Computed values

Crystal; Symmetry; Functional; Remark; Result
HfLa2O6Pb; P4/mmm, No. 123; PBEsol; -; "conventional cell volume 150.8 Å³; number of atoms in the cell 10; volume per atom 15.08 Å³"
Co5Al2In; I4/mmm; r2SCAN; -; "unit cell volume 198.0 Å³; number of formula units Z 2; volume per atom 12.37 Å³"
Heusler TiNi2Ga; Fm-3m; SevenNet-l3i5 (machine-learned potential); -; "cell volume V 204.1 Å³; number of formula units Z 4"
wurtzite TeZn; -; SevenNet-0 (machine-learned potential); -; "unit cell volume (4 atoms) 118.4 Å³; volume per atom 29.59 Å³"
Sc2Si3Zr3; P6_3/mcm, No. 193; PBEsol; -; "unit cell volume (Z = 2) 297.1 Å³; volume per atom 18.57 Å³"
Al2Ga2InN6Y; C2, No. 5; LDA; -; "cell volume 296.8 Å³; number of atoms in the cell 24"
AsCaISr; Pmm2, No. 25; PET-OMAD-S (machine-learned potential); -; cell volume (Z = 1) 172.7 Å³
LaMo2B6; Immm; r2SCAN; -; "cell volume 193.3 Å³; number of atoms in the cell 18"
wurtz-stannite Ag2CdGeS4; -; r2SCAN; -; "cell volume V 368.0 Å³; number of atoms in the cell 16"
Cu2CoSnS4; Fmm2; PET-OMat-S (machine-learned potential); -; volume of the conventional unit cell (Z = 4) 632.5 Å³
Cu2Ga3Sr; P6/mmm, No. 191; PET-OMat-S (machine-learned potential); -; unit-cell volume (Z = 1) 108.9 Å³
Al3AuSi2Y3; P-62m, No. 189; HSE06; -; cell volume (Z = 1) 177.4 Å³
Ni3PtSr2; R-3m, No. 166; MACE-MPA-0 (machine-learned potential); -; "unit cell volume (hexagonal axes) 323.7 Å³; number of formula units Z 3; volume per atom 17.98 Å³"
Na2SnI3Cl; Amm2; PET-OMat-S (machine-learned potential); -; "unit cell volume 524.1 Å³; number of formula units Z 2"
Cl5Ta; C2/m, No. 12; PBE0; -; "unit-cell volume 2553 Å³; number of formula units Z 12"
Co; I4/mmm; EAM (force field); doubtful: it relaxed to a cell whose proportions differ from the given one's by over 8%; "volume of the conventional unit cell 22.22 Å³; number of atoms in the cell 2; volume per atom 11.11 Å³"
S5Ta2; I4/mmm, No. 139; PBE; -; "unit-cell volume 482.3 Å³; number of formula units Z 2"
Ge2MnSeTe2; P3m1, No. 156; r²SCAN+rVV10; not the ground state; "volume of the conventional unit cell (6 atoms) 147.2 Å³; volume per atom 24.53 Å³"
Ag2CdGa2S8Zn3; P-4, No. 81; r²SCAN+rVV10; -; "cell volume 334.7 Å³; number of formula units Z 1"
α-La2S3; -; PBEsol; -; "cell volume 482.2 Å³; number of atoms in the cell 20"
antiperovskite CMgNi3; -; PBEsol; -; "cell volume V 53.65 Å³; number of formula units Z 1; volume per atom 10.73 Å³"
Ir2Lu; R-3m, No. 166; PBE; -; conventional cell volume (hexagonal axes, 54 atoms) 952.0 Å³
rhombohedral CNi3; -; PW91; -; cell volume (hexagonal axes, 24 atoms) 237.4 Å³
SSr4Te3; Pm-3m, No. 221; vdW-DF3-opt1; -; "unit cell volume 270.4 Å³; number of atoms in the cell 8"